{"formula": "AcCuO3", "sg": "Pm-3m", "xc": "DFT (r2SCAN)", "CIELAB lightness L*": 70, "a* coordinate in CIELAB color space": 5, "CIELAB b*": 8, "chroma in the CIE L*a*b* colour space": 10}